{"compound": "trigonal MgZnNiTi3O9", "space_group": "P3, No. 143", "method": "r2SCAN+U", "remark": "without scattering by spins", "a-axis lattice thermal conductivity κ_lat at 300 K (r2SCAN+U, phonon BTE) [W/(m·K)]": 5.53, "r2SCAN+U phonon thermal conductivity in the b direction at 300 K from the Boltzmann transport equation [W/(m·K)]": 5.53, "κ_L along c at 300 K (r2SCAN+U, phonon BTE) [W/(m·K)]": 6.33, "largest eigenvalue of κ_lat (r2SCAN+U, phonon BTE, T = 300 K) [W/(m·K)]": 6.33, "r2SCAN+U BTE mean phonon thermal conductivity at 300 K neglecting phonon-isotope scattering [W/(m·K)]": 5.84}